Y2SnAs [R-3m, no. 166] by r2SCAN+rVV10 => cell volume per atom 26.8 Å³ per atom